r2SCAN+rVV10 run on RbHgBrF2 [P2_1/m] finished: electrons per atom (filled shells, Rb 4p) = 6.0, band centre from the valence band top (filled shells, Rb 4p) = -8.00 eV, electrons per atom (filled shells, Hg 5d) = 9.9, band centre from the valence band top (filled shells, Hg 5d) = -4.45 eV, electrons per atom (filled shells, Br 4p) = 5.5, band centre from the valence band top (filled shells, Br 4p) = -1.02 eV
PBEsol+SOC run on Mn3FeNi2 [P4/mmm], -3% biaxial strain in the (110) plane (remark: doubtful: the cells may be in different spin or electronic states, so their differences needn't come from the stated change) finished: magnetic moment = 2.0 μB/atom
DFT-r2SCAN run on η-carbide-type Zr4Pt2O finished: plasma frequency = 1.47 eV, rms Fermi velocity = 1.35 ×10⁵ m/s, resistivity times mean free path = 32.8 ×10⁻¹⁶ Ω m²
r2SCAN+rVV10 run on MgCoGe [P4/nmm] finished: formation energy = -0.2 eV/atom